DFT results

Within r²SCAN, MgSiF6 (No. 163) is found to have a convex hull distance ΔE_hull of 21 meV per atom, a cohesive energy of 5.05 eV per atom and a ρ_calc of 3.25 g/cm^3.

ErCu(TeO3)2Br (No. 14) was studied in r²SCAN+U (remark: 4f levels left out), where its convex hull distance ΔE_hull equals 0.0 meV per atom, its ρ_calc equals 5.95 g/cm^3 and its μ_net without 4f moments equals 0.00 μB per formula unit.

Within r²SCAN+rVV10, Ba3Hf2Se7 (Cmmm) is found to have a convex hull distance ΔE_hull of 114 meV per atom, a cohesive energy of 5.16 eV per atom, a ρ_calc of 6.28 g/cm^3 and a formation energy per atom including spin-orbit coupling of -1.909 eV per atom.

Within r²SCAN+rVV10, Rb4YI7 (C2/m) is found to have a convex hull distance ΔE_hull of 77 meV per atom, a cohesive energy of 3.12 eV per atom, a ρ_calc of 3.57 g/cm^3 and a formation energy per atom including spin-orbit coupling of -1.614 eV per atom.